compound & space group & theory & distance to the next valence band of its spin [eV] \\
\hline
Br$_3$OPu$_2$ & C2/m & r²SCAN+rVV10 & 0.18 \\
BrCl$_6$Re & C2/c & r²SCAN+rVV10 & 0.01 \\
CoFr$_2$O$_4$Si & Cmc2$_1$ & r²SCAN+U & 0.02 \\
BaCmSi$_4$N$_7$ & P6$_3$mc & r2SCAN & 0.00 \\